First-principles data

- Sr$_{2}$MgH$_{6}$ [P$\bar{3}$m1, trigonal]: r2SCANh total spin moment per formula unit 0.00 μB
- LaFeGe2 [P-1]: r2SCAN meta-GGA total spin moment per formula unit 0.00 μB
- chalcopyrite BeGeAs$_{2}$: r2SCAN+rVV10 total spin moment per formula unit 0.00 μB
- Fe$_{2}$Co$_{3}$Sn [P$\bar{3}$m1, trigonal]: GGA-PBEsol total spin moment per formula unit 9.97 μB